compound, symmetry, theory, result
KSb, No. 14, revPBE+D3, unit-cell volume 584.6 Å³; number of formula units Z 8
AuSrAs, No. 194, r2SCAN+rVV10, unit-cell volume (Z = 2) 146.8 Å³
SnZnS2, P4/mmm, r2SCAN, unit-cell volume 81.26 Å³; number of formula units Z 1
NbBaF₆, No. 2, r2SCAN, unit-cell volume 117.8 Å³; number of formula units Z 1; volume per atom 14.72 Å³
Na2TlInF6, R3, r2SCAN, "unit-cell volume (hexagonal axes, 30 atoms) 476.7 Å³; volume per atom 15.89 Å³"
Al₂₀LuGd₁₁O₄₈, No. 22, r2SCAN, unit-cell volume 3533 Å³; number of formula units Z 4
Zn₂RhBa, No. 160, PET-MAD-S 1.6 (machine-learned potential), "unit-cell volume (hexagonal axes, 12 atoms) 281.6 Å³"
Al₆TiNi₃Pt₂, No. 38, PBEsol, unit-cell volume 320.4 Å³; number of atoms in the cell 24; volume per atom 13.35 Å³